formula	space group	theory	result
skutterudite iridium triantimonide	-	r2SCAN+rVV10	unit cell volume (32 atoms) 802.9 Å³; volume per atom 25.09 Å³
calcite-type cadmium carbonate	-	optB88-vdW	unit cell volume (hexagonal axes) 349.8 Å³; number of atoms in the cell 30
scandium oxychloride (ScOCl)	Pmmn	r²SCAN	unit cell volume 115.9 Å³; number of formula units Z 2
Ge3Si3N8	R3	PET-OMAD-S (machine-learned potential)	cell volume (hexagonal axes) 438.3 Å³; number of formula units Z 3